Computed values

## Hf7ZrO16 in P-1
r²SCAN results
average phonon frequency of the Hf atoms: 169 1/cm
average phonon frequency of the Zr atoms: 241 1/cm
average phonon frequency of the O atoms: 465 1/cm